First-principles data

| crystal | symmetry | system | theory | lowest zone-center optical phonon frequency (negative if imaginary) [cm⁻¹] |
|---|---|---|---|---|
| stannic sulfide | Fd-3m | -1.2% uniaxial strain along [001] | DFT-PBEsol | 56.65 |